Simulation summary

1. Sr5Cu2O8 (I4/mmm), Ca substituting for Sr (site 2 of 2), 1 in 15: AM05 (remark: doubtful: it includes the strain energy of another functional's geometry) substitution energy E_sub -0.15 eV
2. Na3Sn2F6Cl (R-3c), point defect Bi_Sn, substitution level 1/4: PBEsol substitution energy E_sub 1.59 eV
3. Cu2CdSnS2Se2 (Fmm2), point defect Bi_Sn, substitution level 1/4: optB86b-vdW (remark: doubtful: it includes the strain energy of another functional's geometry) substitution energy E_sub 1.06 eV
4. La2Pt3SnSi4 (C222), point defect Ga_Si (site 2 of 3), substitution level 1/12: r²SCAN substitution energy E_sub 0.17 eV
5. Y4Rh3Au (P4/mmm), point defect Lu_Y (13-fold site), substitution level 1/16: PBEsol substitution energy E_sub -0.10 eV
6. K2Cu3Ge5O14 (P-1), point defect In_Ge (site 3 of 3), substitution level 1/5: HSE06 (remark: doubtful: it includes the strain energy of another functional's geometry) substitution energy E_sub 3.01 eV
7. Ca2IrAgC (P4/mmm), point defect Pt_Ag, substitution level 1/6: HSE06 substitution energy E_sub -0.69 eV
8. orthorhombic BeSiN2 (Pna21), Nb substituting for Si, 1 in 8: r²SCAN+rVV10 (remark: doubtful: it includes the strain energy of another functional's geometry) substitution energy E_sub 3.56 eV
9. Sc4ZnC2Bi (P-6m2), point defect Lu_Sc (site 2 of 2), substitution level 1/16: PET-MAD-S 1.6 (machine-learned potential) substitution energy E_sub -0.09 eV
10. WC-type NbN (P-6m2), point defect Cr_Nb, substitution level 1/18: HSE06 substitution energy E_sub 3.16 eV
11. BaWO4 (C2/c), Pd substituting for W, 1 in 4: HSE06 substitution energy E_sub 12.58 eV
12. LaTaO4 (Cmc21), point defect Y_Ta, substitution level 1/4: optB86b-vdW (remark: doubtful: it includes the strain energy of another functional's geometry) substitution energy E_sub 2.86 eV